DFT results

At the HSE06 level, La4Br5Cl [C2/m] shows a theoretical E_gap of 0.00 eV.
At the HSE06 level, IO3ScSr2 [P4/nmm] shows a theoretical E_gap of 4.98 eV.
According to HSE06, Pt3Se [Cmcm] (at 12 GPa) (remark: doubtful: it relaxed to a cell whose proportions differ from the given one's by over 8%) has a theoretical E_gap of 0.00 eV.
At the HSE06 level, LaLiO8W2 [P-1] shows a theoretical E_gap of 5.06 eV.
At the HSE06+D3 level, Li2MgSiTe4 [I-4] shows a theoretical E_gap of 2.48 eV.
At the r²SCAN+rVV10 level, Dy4S4Te3 [C2/m] (remark: 4f levels left out) shows a theoretical E_gap of 1.65 eV.
At the r2SCAN level, Hf3PtRh2 [P4/mmm] shows a theoretical E_gap of 0.00 eV.
According to HSE06, CaPtNiSi2 [I-4m2] has a theoretical E_gap of 0.00 eV.
According to HSE06, a random alloy of Ga0.875V0.125N [P63mc] has a theoretical E_gap of 2.24 eV.
According to SG4, PSeTa [Immm] has a theoretical E_gap of 0.00 eV.
According to AM05, AlGeNi [F-43m] (at 16 GPa) has a theoretical E_gap of 0.00 eV.
According to HSE06, AlBN2 [Pmn21] (under biaxial strain of +3% in the (100) plane, other dimensions fixed) has a theoretical E_gap of 5.30 eV.
At the HSE06 level, a random alloy of Zn2MoO4(Se0.5Te0.5O3) [P21] shows a theoretical E_gap of 4.99 eV.
According to r2SCAN, Ge2La6S14V [P3] has a theoretical E_gap of 1.26 eV.
At the HSE06 level, MnW2Se2S4 [Pc] shows a theoretical E_gap of 0.46 eV.
According to HSE06, PRhTi [P-62m] has a theoretical E_gap of 0.00 eV.